Calculated properties

- Ti2MnFeIr2Ga2 (space group P-4m2): r²SCAN site-resolved magnetic moment (Ti) -0.12 μB, site-resolved magnetic moment (Mn) 3.65 μB
- Pd14PtSe (space group Amm2): r²SCAN site-resolved magnetic moment (Pt) 0.28 μB
- Fr3NpCl6 (space group C2/m): r²SCAN+rVV10 site-resolved magnetic moment (Np) 3.68 μB
- BaCuHgF6 (space group C2): r²SCAN+U site-resolved magnetic moment (Cu) 0.79 μB
- Sr7Ni (space group C2/c): r²SCAN site-resolved magnetic moment (Ni) 0.15 μB
- CeUCu2As2O2 (space group P4mm): r²SCAN site-resolved magnetic moment (Ce) 0.51 μB, site-resolved magnetic moment (U) 1.68 μB, site-resolved magnetic moment (Cu) -0.04 μB, site-resolved magnetic moment (O) -0.04 μB
- Ba2NiPt (space group R3m): r²SCAN+rVV10 site-resolved magnetic moment (Ni) 0.41 μB, site-resolved magnetic moment (Pt) 0.10 μB
- Na2NiV2O4F6·2H2O (space group P2_1/c): r²SCAN+U site-resolved magnetic moment (Ni) 1.70 μB, site-resolved magnetic moment (V) 0.03 μB